| Compound | Space group | System | Method | Remark | Result | expt. |
|---|---|---|---|---|---|---|
| Pt3Ni2 | No. 12 | - | DFT (PBEsol) | - | lowest optical phonon at the zone centre (negative if imaginary) 109.5 cm⁻¹ | - |
| RbAg3Te2 | No. 164 | - | DFT-LDA | doubtful: it relaxed to a cell whose proportions differ from the given one's by over 8% | lowest optical phonon at the zone centre (negative if imaginary) 40.33 cm⁻¹ | - |
| KZn4P2As | No. 123 | in the unit cell of RbZn4P2As | MACE-MPA-0+D3(BJ) (machine-learned potential) | - | lowest optical phonon at the zone centre (negative if imaginary) 49.52 cm⁻¹ | - |
| chalcostibite copper antimony disulfide | - | - | PET-OMat-S+D3(BJ) (machine-learned potential) | - | lowest optical phonon at the zone centre (negative if imaginary) 29.94 cm⁻¹ | - |
| Cu2La2Sb2N | No. 139 | - | DFT (PBEsol) | - | lowest optical phonon at the zone centre (negative if imaginary) 58.11 cm⁻¹ | - |
| antifluorite lithium telluride | - | -1.5% (001) biaxial strain, out-of-plane dimension fixed | PBEsol+D3(BJ) | - | lowest optical phonon at the zone centre (negative if imaginary) 306.7 cm⁻¹ | - |
| Zr4AuAlN2 | No. 187 | - | hybrid DFT (HSE06) | - | lowest optical phonon at the zone centre (negative if imaginary) 68.08 cm⁻¹ | - |
| Ni3Si | Pm-3m | +2% uniaxial strain along [110] | DFT (PBEsol) | - | lowest optical phonon at the zone centre (negative if imaginary) 196.3 cm⁻¹ | - |
| Sr2SeI2 | P-3m1 | on the lattice of Sr2TeI2 | r2SCAN+D3(BJ) | - | lowest optical phonon at the zone centre (negative if imaginary) 41.99 cm⁻¹ | - |
| TiV2Co6Sn3 | No. 71 | - | DFT (r2SCAN) | - | lowest optical phonon at the zone centre (negative if imaginary) 56.91 cm⁻¹ | - |
| Sn3GeS4 | No. 6 | in the unit cell of Sn3GeSe4 | r2SCAN+rVV10 | - | lowest optical phonon at the zone centre (negative if imaginary) 35.29 cm⁻¹ | - |
| In2O3 | Pbcn | -3% biaxial strain in the (010) plane | PBE0-1/3 | - | lowest optical phonon at the zone centre (negative if imaginary) 103.9 cm⁻¹ | - |
| NbWRhCu | No. 25 | - | PET-OMat-S (machine-learned potential) | - | lowest optical phonon at the zone centre (negative if imaginary) 60.57 cm⁻¹ | - |
| WHfNbO6 | P1 | on the lattice of WHfTiO6 | MACE-MPA-0 (machine-learned potential) | - | lowest optical phonon at the zone centre (negative if imaginary) 50.84 cm⁻¹ | - |
| Na2TlNbO4 | I-42m | - | GAM | - | lowest optical phonon at the zone centre (negative if imaginary) 49.36 cm⁻¹; mean electronic relative permittivity 3.546; long-wavelength refractive index (mean over directions) 1.883; birefringence (extraordinary less ordinary index) -0.068 | - |
| Pd4Cu | I4/mmm | - | EAM (force field) | - | lowest optical phonon at the zone centre (negative if imaginary) 80.40 cm⁻¹ | - |
| InAl3P2As2 | No. 38 | +2.4% strain applied along the [100] axis | DFT (PBEsol) | - | lowest optical phonon at the zone centre (negative if imaginary) 53.54 cm⁻¹; mean lattice thermal conductivity at 300 K 22.60 W/(m K); mean lattice thermal conductivity at 300 K with a single isotope of each element 22.64 W/(m K) | - |
| Mg2Cd3Se2Te3 | No. 44 | pressurized to 2 GPa | DFT (r2SCAN) | - | lowest optical phonon at the zone centre (negative if imaginary) 28.02 cm⁻¹; mean electronic relative permittivity 5.998; long-wavelength refractive index (mean over directions) 2.449 | - |
| cobalt phosphosulfide (CoPS) | No. 31 | -2% strain applied along the [100] axis | DFT (r2SCAN) | - | lowest optical phonon at the zone centre (negative if imaginary) 206.4 cm⁻¹ | - |
| Na2TiO3 | Imm2 | - | DFT (PBEsol) | - | lowest optical phonon at the zone centre (negative if imaginary) 185.3 cm⁻¹; mean electronic relative permittivity 3.611; mean lattice thermal conductivity at 300 K 8.833 W/(m K); mean lattice thermal conductivity at 300 K with a single isotope of each element 8.859 W/(m K); long-wavelength refractive index (mean over directions) 1.900 | - |
| Cu2TeF6 | No. 162 | - | hybrid DFT (HSE06) | - | lowest optical phonon at the zone centre (negative if imaginary) -197.0 cm⁻¹ | - |
| Be2Ge2BiSb3 | C2 | - | MACE-MPA-0 (machine-learned potential) | - | lowest optical phonon at the zone centre (negative if imaginary) 56.07 cm⁻¹ | - |
| Ag2CdGeSe2Te2 | No. 5 | -1% strain applied along the [010] axis | PET-MAD-S 1.6 (machine-learned potential) | - | lowest optical phonon at the zone centre (negative if imaginary) 28.85 cm⁻¹ | - |
| Sc2FeZn4Ge2 | No. 139 | - | DFT (PBEsol) | - | lowest optical phonon at the zone centre (negative if imaginary) 73.72 cm⁻¹ | - |
| GaAlN2 | R-3m | at 4.5 GPa | DFT (r2SCAN) | - | lowest optical phonon at the zone centre (negative if imaginary) 200.9 cm⁻¹ | - |
| cubic perovskite rubidium calcium hydride | - | - | PET-MAD-S 1.6 (machine-learned potential) | - | lowest optical phonon at the zone centre (negative if imaginary) 112.0 cm⁻¹ | - |
| Ra2ZnF6 | No. 164 | - | DFT (r2SCAN) | - | lowest optical phonon at the zone centre (negative if imaginary) 77.97 cm⁻¹; mean electronic relative permittivity 2.608; long-wavelength refractive index (mean over directions) 1.615; birefringence (extraordinary less ordinary index) -0.010 | - |
| Na2ThAs2 | No. 164 | in the unit cell of Na2ThP2 | DFT (r2SCAN) | - | lowest optical phonon at the zone centre (negative if imaginary) 115.7 cm⁻¹; mean electronic relative permittivity 8.858; long-wavelength refractive index (mean over directions) 2.976 | - |
| tetragonal lead titanate | - | (110)-plane biaxial strain: +1% | DFT (PBEsol) | - | lowest optical phonon at the zone centre (negative if imaginary) 90.54 cm⁻¹; lattice thermal conductivity across the c axis at 300 K 5.322 W/(m K) | unstrained PbTiO3 (P4mm): thermal conductivity 2 W/(m K) (single crystal) |
| In2Ga2AlN5 | No. 119 | - | PET-OMat-S (machine-learned potential) | - | lowest optical phonon at the zone centre (negative if imaginary) 89.79 cm⁻¹; mean lattice thermal conductivity at 300 K 71.74 W/(m K); lattice thermal conductivity across the c axis at 300 K 86.80 W/(m K); mean lattice thermal conductivity at 300 K with a single isotope of each element 75.56 W/(m K) | - |
| CuInSiSe4 | No. 82 | - | PET-MAD-S 1.6 (machine-learned potential) | - | lowest optical phonon at the zone centre (negative if imaginary) 64.27 cm⁻¹; mean lattice thermal conductivity at 300 K 5.024 W/(m K); lattice thermal conductivity across the c axis at 300 K 4.534 W/(m K); lattice thermal conductivity along the c axis at 300 K 6.003 W/(m K); mean lattice thermal conductivity at 300 K with a single isotope of each element 5.080 W/(m K) | - |
| Ti3TaIn2 | No. 123 | pressurized to 10 GPa | PET-OMat-S (machine-learned potential) | - | lowest optical phonon at the zone centre (negative if imaginary) 101.2 cm⁻¹ | - |